Calculated properties

1. AlLaO$_{3}$ (Imma): DFT (PBEsol) conventional cell volume (Z = 4) 216.6 Å³, volume per atom 10.83 Å³
2. Ag$_{2}$Ru$_{3}$STe$_{6}$ (Pmn2$_{1}$): r²SCAN+rVV10 conventional cell volume 530.2 Å³, number of atoms in the cell 24
3. Cs$_{2}$Se$_{3}$Sn (C2/m): r2SCAN meta-GGA conventional cell volume (Z = 4) 988.8 Å³
4. AgGaMgSe$_{3}$ (Cm): HSEsol conventional cell volume (Z = 2) 297.6 Å³, volume per atom 24.80 Å³
5. CuGaMg$_{6}$ (Amm2): r2SCAN meta-GGA conventional cell volume 309.7 Å³, number of formula units Z 2, volume per atom 19.36 Å³
6. half-Heusler TiCoAs (F-43m): r2SCAN meta-GGA conventional cell volume (Z = 4) 172.4 Å³
7. As$_{3}$Ga$_{4}$P (Cm): DFT (PBEsol) conventional cell volume (16 atoms) 351.7 Å³, volume per atom 21.98 Å³
8. PbZnMnF6 (P-31c): r²SCAN+U conventional cell volume (Z = 2) 269.3 Å³, volume per atom 14.96 Å³
9. Ba$_{2}$ClCuO$_{2}$ (R$\bar{3}$m): r2SCAN meta-GGA conventional cell volume (hexagonal axes, 18 atoms) 450.7 Å³, volume per atom 25.04 Å³
10. AuPdScSn (F$\bar{4}$3m): r2SCAN meta-GGA conventional cell volume (16 atoms) 294.9 Å³
11. AgO$_{4}$Ru (P$\bar{1}$): DFT (PBEsol) conventional cell volume (Z = 2) 146.5 Å³, volume per atom 12.20 Å³
12. AuCrF$_{6}$K$_{2}$ (I4/mmm): r²SCAN+U conventional cell volume 330.2 Å³, number of atoms in the cell 20, volume per atom 16.51 Å³
13. C$_{2}$MoSiW$_{2}$ (Cm): DFT (PBEsol) conventional cell volume 141.4 Å³, number of atoms in the cell 12, volume per atom 11.78 Å³
14. La$_{5}$Y (P4/mmm): r2SCAN meta-GGA conventional cell volume (Z = 1) 226.3 Å³
15. MgP$_{5}$PtSc$_{3}$ (Cm): r²SCAN+rVV10 conventional cell volume 358.8 Å³, number of formula units Z 2
16. α-CsI$_{3}$Sn (Pm$\bar{3}$m): vdW-DF-cx conventional cell volume (5 atoms) 240.5 Å³
17. zircon-type HoO$_{4}$V: r²SCAN+rVV10 conventional cell volume (24 atoms) 312.0 Å³, volume per atom 13.00 Å³
18. HfSb (R3m): DFT (PBEsol) conventional cell volume (hexagonal axes) 283.0 Å³, number of atoms in the cell 12
19. orthorhombic perovskite FeO$_{3}$Sm: rev-vdW-DF2 conventional cell volume 232.4 Å³, number of formula units Z 4, volume per atom 11.62 Å³
20. InN$_{4}$Sc$_{2}$Y (P2/m): DFT (PBEsol) conventional cell volume 99.20 Å³, number of formula units Z 1, volume per atom 12.40 Å³
21. GePd$_{2}$Si (P2$_{1}$): PET-OMat-S (machine-learned potential) conventional cell volume 126.1 Å³, number of formula units Z 2
22. LiBiO2 (P63/mmc): HSE06 hybrid DFT conventional cell volume (8 atoms) 134.0 Å³
23. KTlPdCl3Br (Pm): DFT (PBEsol) conventional cell volume 210.2 Å³, number of atoms in the cell 7
24. HfTiGe2Si2 (F222): revTPSS conventional cell volume (24 atoms) 374.2 Å³, volume per atom 15.59 Å³
25. Al$_{2}$O$_{13}$Ta$_{4}$ (C2/m): DFT (PBE) conventional cell volume (38 atoms) 489.4 Å³, volume per atom 12.88 Å³
26. hexagonal Cu1 Er3 Ge1 S7 (P63): r2SCAN meta-GGA conventional cell volume (24 atoms) 480.2 Å³
27. NbScTi$_{6}$ (P$\bar{6}$m2): DFT (PBEsol) conventional cell volume (8 atoms) 140.0 Å³
28. Al$_{4}$Ir$_{5}$Ta (P4/mmm): r2SCAN meta-GGA conventional cell volume 138.7 Å³, number of formula units Z 1
29. FeNiSi$_{2}$Zr (I$\bar{4}$m2): r2SCAN meta-GGA conventional cell volume 134.8 Å³, number of atoms in the cell 10
30. O$_{10}$P$_{3}$V$_{2}$ (P2$_{1}$/m): r²SCAN+U conventional cell volume 349.5 Å³, number of atoms in the cell 30, volume per atom 11.65 Å³
31. AlC$_{2}$PV$_{4}$ (P$\bar{6}$m2): r2SCAN meta-GGA conventional cell volume (8 atoms) 91.64 Å³
32. Cs$_{2}$O (R$\bar{3}$m): DFT (PBE) conventional cell volume (hexagonal axes) 353.1 Å³, number of formula units Z 3, volume per atom 39.23 Å³